DFT results

r2SCAN meta-GGA predicts that ZrTi2Nb2 (space group P2/c, monoclinic) has a unit cell volume of 187.0 Å³ and a number of atoms in the cell of 10.